r2SCAN run on In4Mg7 in #187 finished: volume = 23.4 Å³ per atom
r2SCAN run on Cs2PbS2O8 in #166 finished: electron density of states mass = 3.1 m_e, effective density of conduction states at 300 K = 1.4e+20 per cm³, distance to the next conduction band = 0.81 eV, hole mass = 3.3 m_e, hole density of states mass = 8.2 m_e, effective density of valence states at 300 K = 5.9e+20 per cm³
r2SCAN run on AuAg2Sc in #59 finished: energy of formation = -0.42 eV per atom
r2SCAN run on VPa4O10 in #166 finished: nearest neighbours (V–O) = 2.07 Å, nearest neighbours (Pa–O) = 2.10 Å
r2SCAN run on PtPd2Rh in #123 finished: colour CIELAB (L*) = 89, colour CIELAB (a*) = 0.00, colour CIELAB (b*) = 4, colour CIELAB (C*) = 4
HSE06+D3 run on PbS in #63 finished: energy of formation = -0.58 eV per atom [experiment: PbS (Fm-3m): formation enthalpy = -100 kJ/mol (298 K)]
r2SCAN run on GaPdCaGe2 in #119 finished: mean interband ε2 from 800 to 2500 nm = 24
r2SCAN run on WY2N4 in #62, (0 1 0) slab finished: surface energy = 1.32 J/m²